Computed values

r²SCAN run on (010)-oriented monoclinic ZrTiSiGe surface in Pm, monoclinic, 9.2 Å thin film finished: density of states N(E) averaged over approximately EF ± 0.2 eV = 0.336 states/eV per atom
r²SCAN run on orthorhombic Cs3Cu2O4 in Cmcm, orthorhombic finished: magnetic moment = 0.00 μB per atom
r2SCAN+rVV10 run on zincalstibite (Zn2AlSb(OH)12) finished: electric field gradient (EFG) Vzz at zinc nuclei = 2.93 ×10²¹ V/m², EFG asymmetry parameter η at the Zn site = 0.00, magnitude of the Zn quadrupole coupling constant = 8.64 MHz, frequency of the uppermost Zn NQR line = 2.59 MHz, electric field gradient (EFG) Vzz at aluminum nuclei = 0.35 ×10²¹ V/m², EFG asymmetry parameter η at the Al site = 0.00
HSE06 run on Heusler Ru2VSi (remark: in its own antiferromagnetic order) finished: magnetic moment = 0.00 μB per atom